Calculated properties

We ran r2SCAN+rVV10 on Au1 Ba1 Te3 Y1 in P21/m and found that its 46 component of the elastic stiffness tensor in Voigt notation is -0.4 GPa.
When Ca1 Pt1 Zn11 in C2/m is calculated with DFT (r2SCAN), the 44 component of the elastic stiffness tensor in Voigt notation is 67.7 GPa, the 55 component of the elastic stiffness tensor in Voigt notation is 38.1 GPa, the 66 component of the elastic stiffness tensor in Voigt notation is 26.0 GPa, the 15 component of the elastic stiffness tensor in Voigt notation is -3.9 GPa, the 25 component of the elastic stiffness tensor in Voigt notation is 1.2 GPa and the 35 component of the elastic stiffness tensor in Voigt notation is 6.7 GPa.
When MgIn6WO12 in P-1 is calculated with r2SCAN+U, the 44 component of the elastic stiffness tensor in Voigt notation is 67.6 GPa, the 55 component of the elastic stiffness tensor in Voigt notation is 68.5 GPa, the 66 component of the elastic stiffness tensor in Voigt notation is 69.5 GPa, the 14 component of the elastic stiffness tensor in Voigt notation is -8.9 GPa, the 15 component of the elastic stiffness tensor in Voigt notation is -3.6 GPa and the 16 component of the elastic stiffness tensor in Voigt notation is -27.7 GPa.
We ran DFT (r2SCAN) on Ge4 La3 Mg2 in C2/m and found that its 46 component of the elastic stiffness tensor in Voigt notation is 2.0 GPa.